First-principles data

* BiCl6In2Na (No. 14): r2SCAN+rVV10 volume of the unit cell (20 atoms) 567.4 Å³
* B8CrMn (No. 12): MACE-MPA-0 (machine-learned potential) volume of the unit cell (20 atoms) 149.3 Å³